Calculated properties

| compound | symmetry | method | unit-cell volume [Å³] | number of atoms in the cell | volume per atom [Å³] |
|---|---|---|---|---|---|
| Tl2U3Te6 | C2/m | r2SCAN+rVV10 | 825.0 | 22 | 37.50 |